## IrO6PdRh (space group P-31c)
r²SCAN results
convex hull distance ΔE_hull: 110 meV atom⁻¹
atomization energy per atom: 4.44 eV atom⁻¹
total density of states (TDOS) at EF: 0.24 per eV per atom
band value of the electronic specific heat coefficient: 4.95 mJ/(mol K²)
density ρ: 8.61 g cm⁻³
heat of formation with spin-orbit effects included: -0.706 eV atom⁻¹

## MoSi2-type CuZr2
r²SCAN results
convex hull distance ΔE_hull: 0.0 meV atom⁻¹
atomization energy per atom: 5.22 eV atom⁻¹
total density of states (TDOS) at EF: 0.53 per eV per atom
band value of the electronic specific heat coefficient: 3.78 mJ/(mol K²)
density ρ: 7.05 g cm⁻³

## LiO8Ta4 (space group Cm)
r²SCAN results
convex hull distance ΔE_hull: 0.0 meV atom⁻¹
atomization energy per atom: 7.15 eV atom⁻¹
total density of states (TDOS) at EF: 0.13 per eV per atom
band value of the electronic specific heat coefficient: 4.0 mJ/(mol K²)
density ρ: 9.18 g cm⁻³
heat of formation with spin-orbit effects included: -2.832 eV atom⁻¹

## CoGa3Zr2 (space group Cm)
r²SCAN results
convex hull distance ΔE_hull: 50 meV atom⁻¹
atomization energy per atom: 4.65 eV atom⁻¹
total density of states (TDOS) at EF: 0.48 per eV per atom
band value of the electronic specific heat coefficient: 6.78 mJ/(mol K²)
density ρ: 7.49 g cm⁻³

## CuGdKS3 (space group Cmcm)
r²SCAN results
convex hull distance ΔE_hull: 74 meV atom⁻¹
atomization energy per atom: 4.39 eV atom⁻¹
total density of states (TDOS) at EF: 0.52 per eV per atom
band value of the electronic specific heat coefficient: 7.38 mJ/(mol K²)
density ρ: 4.07 g cm⁻³

## Cu4LaSi2 (space group Cmmm)
r²SCAN results
convex hull distance ΔE_hull: 44 meV atom⁻¹
atomization energy per atom: 4.52 eV atom⁻¹
total density of states (TDOS) at EF: 0.29 per eV per atom
band value of the electronic specific heat coefficient: 4.90 mJ/(mol K²)
density ρ: 6.88 g cm⁻³

## CaLaNi2Si4 (space group Amm2)
r²SCAN results
convex hull distance ΔE_hull: 9 meV atom⁻¹
atomization energy per atom: 4.96 eV atom⁻¹
total density of states (TDOS) at EF: 0.39 per eV per atom
band value of the electronic specific heat coefficient: 7.36 mJ/(mol K²)
density ρ: 4.88 g cm⁻³

## MoNi2Pd (space group P4/mmm)
r²SCAN results
convex hull distance ΔE_hull: 85 meV atom⁻¹
atomization energy per atom: 4.74 eV atom⁻¹
total density of states (TDOS) at EF: 0.94 per eV per atom
band value of the electronic specific heat coefficient: 8.88 mJ/(mol K²)
density ρ: 10.36 g cm⁻³

## Cs2ScU3O12 (space group R-3m)
r²SCAN results
convex hull distance ΔE_hull: 51 meV atom⁻¹
atomization energy per atom: 6.19 eV atom⁻¹
total density of states (TDOS) at EF: 0.42 per eV per atom
band value of the electronic specific heat coefficient: 18.0 mJ/(mol K²)
density ρ: 6.05 g cm⁻³
heat of formation with spin-orbit effects included: -3.140 eV atom⁻¹

## Sc4Ru5Sn (space group P4/mmm)
r²SCAN results
convex hull distance ΔE_hull: 45 meV atom⁻¹
atomization energy per atom: 5.60 eV atom⁻¹
total density of states (TDOS) at EF: 0.53 per eV per atom
band value of the electronic specific heat coefficient: 12.5 mJ/(mol K²)
density ρ: 8.18 g cm⁻³
heat of formation with spin-orbit effects included: -0.509 eV atom⁻¹

## MgRuSn (space group I4mm)
r²SCAN results
convex hull distance ΔE_hull: 18 meV atom⁻¹
atomization energy per atom: 3.95 eV atom⁻¹
total density of states (TDOS) at EF: 0.09 per eV per atom
band value of the electronic specific heat coefficient: 0.66 mJ/(mol K²)
density ρ: 7.90 g cm⁻³
heat of formation with spin-orbit effects included: -0.196 eV atom⁻¹

## Ba4MnO12Sb3 (space group Im-3m)
r2SCAN+U results
convex hull distance ΔE_hull: 25 meV atom⁻¹
total density of states (TDOS) at EF: 0.07 per eV per atom
band value of the electronic specific heat coefficient: 3.4 mJ/(mol K²)
density ρ: 6.73 g cm⁻³
heat of formation with spin-orbit effects included: -2.418 eV atom⁻¹

## Y2Rh2Al3 (space group C2/m)
r²SCAN results
convex hull distance ΔE_hull: 21 meV atom⁻¹
atomization energy per atom: 5.17 eV atom⁻¹
total density of states (TDOS) at EF: 0.46 per eV per atom
band value of the electronic specific heat coefficient: 7.63 mJ/(mol K²)
density ρ: 5.79 g cm⁻³

## Ta2WCr (space group P4/mmm)
r²SCAN results
convex hull distance ΔE_hull: 77 meV atom⁻¹
atomization energy per atom: 6.82 eV atom⁻¹
total density of states (TDOS) at EF: 0.78 per eV per atom
band value of the electronic specific heat coefficient: 7.36 mJ/(mol K²)
density ρ: 15.63 g cm⁻³
heat of formation with spin-orbit effects included: 0.015 eV atom⁻¹

## Mn3Pt4Rh (space group Cmmm)
r²SCAN results
convex hull distance ΔE_hull: 22 meV atom⁻¹
atomization energy per atom: 5.32 eV atom⁻¹
total density of states (TDOS) at EF: 0.59 per eV per atom
band value of the electronic specific heat coefficient: 11.12 mJ/(mol K²)
density ρ: 14.88 g cm⁻³
heat of formation with spin-orbit effects included: -0.568 eV atom⁻¹

## FeScZr2 (space group Pnma)
r²SCAN results
convex hull distance ΔE_hull: 144 meV atom⁻¹
atomization energy per atom: 4.96 eV atom⁻¹
total density of states (TDOS) at EF: 1.05 per eV per atom
band value of the electronic specific heat coefficient: 9.92 mJ/(mol K²)
density ρ: 5.75 g cm⁻³